rSCAN predicts that AlB2-type YB2 in P6/mmm has a cell volume V (Z = 1) of 36.21 Å³.
HSE06 predicts that Ag4AuCu in #12 has a cell volume V of 202.0 Å³ and a number of formula units Z of 2.
PBE gives cubic perovskite F3RbZn in #221 a cell volume V (Z = 1) of 73.16 Å³.
PBEsol predicts that AgAsLu2Se2 in #119 has a cell volume V of 347.4 Å³ and a number of formula units Z of 2.
AM05 predicts that BaO9Sr2Ti3 in #123 has a cell volume V of 181.4 Å³ and a number of atoms in the cell of 15.
PET-OMAD-S (machine-learned potential) gives rock-salt ScN in Fm-3m a cell volume V of 89.09 Å³, a number of atoms in the cell of 8 and a volume per atom of 11.14 Å³.
r2SCAN gives As2CuLi3Mn in #186 a cell volume V (Z = 2) of 228.8 Å³ and a volume per atom of 16.34 Å³.
SCAN gives zinc-blende GaP in #216 a cell volume V of 162.2 Å³, a number of atoms in the cell of 8 and a volume per atom of 20.28 Å³.
r2SCAN+U gives O4TaV in #65 a cell volume V of 133.4 Å³, a number of atoms in the cell of 12 and a volume per atom of 11.12 Å³.
r2SCAN gives BaGa2O4 in P6322 a cell volume V of 223.0 Å³ and a number of atoms in the cell of 14.
r2SCAN predicts that Mg2NiSc2 in #139 has a cell volume V (Z = 2) of 200.7 Å³.
PET-OMat-S (machine-learned potential) predicts that KTaO3 in Cmmm has a cell volume V (20 atoms) of 275.7 Å³.
PBEsol gives Cd3SnTe4 in #221 a cell volume V of 220.8 Å³ and a number of atoms in the cell of 8.
r2SCAN+rVV10+SOC gives Cu2CdGeS2Se2 in C2 a cell volume V of 337.1 Å³, a number of formula units Z of 2 and a volume per atom of 21.07 Å³.
r2SCAN gives Mo4TaW5 in #123 a cell volume V (10 atoms) of 159.8 Å³.
r2SCAN gives Be4BO4N in R3m a cell volume V (hexagonal axes, Z = 3) of 198.9 Å³ and a volume per atom of 6.630 Å³.
SCAN predicts that CoCuSnTi in #216 has a cell volume V of 224.2 Å³ and a number of atoms in the cell of 16.
r2SCAN+rVV10 predicts that Cl8LiO4ScU2 in #5 has a cell volume V (32 atoms) of 742.1 Å³.
vdW-DF-cx gives LiMgPdSn in #216 a cell volume V of 274.4 Å³ and a number of atoms in the cell of 16.
PET-OMat-S (machine-learned potential) predicts that NbNi in #51 has a cell volume V (4 atoms) of 57.53 Å³ and a volume per atom of 14.38 Å³.
EAM (force field) predicts that Co2Fe5Ni2Pd in #123 (remark: doubtful: it relaxed to a cell whose proportions differ from the given one's by over 8%) has a cell volume V of 117.7 Å³ and a number of formula units Z of 1.
r2SCAN gives CeCuSe2 in #14 a cell volume V (16 atoms) of 365.3 Å³.
HSE06+D3 gives KLuO8W2 in #15 a cell volume V (48 atoms) of 603.8 Å³.
r2SCAN gives B6MgV2 in #166 a cell volume V (hexagonal axes, Z = 3) of 219.5 Å³.
PET-MAD-S 1.6 (machine-learned potential) gives AgGaMgTe3 in #8 a cell volume V of 381.1 Å³ and a number of formula units Z of 2.
PBE+D3(BJ) gives NbS2Se2Sn in #6 a cell volume V of 138.1 Å³ and a number of formula units Z of 1.
PBEsol gives cubic perovskite F3NiTl (remark: not the ground state) a cell volume V (5 atoms) of 67.48 Å³.
r2SCAN+rVV10 predicts that IrOF2 in Pca21 has a cell volume V (Z = 4) of 180.0 Å³.
PBEsol gives MoNb4 in #87 a cell volume V (10 atoms) of 169.9 Å³.
r2SCAN gives TiMo3 in Immm a cell volume V of 125.3 Å³, a number of atoms in the cell of 8 and a volume per atom of 15.67 Å³.
PBE+rVV10L predicts that C40 NbSi2 in P6422 has a cell volume V of 132.5 Å³ and a number of atoms in the cell of 9.
PBE gives AlGaN2 in P3m1 a cell volume V of 45.74 Å³ and a number of formula units Z of 1.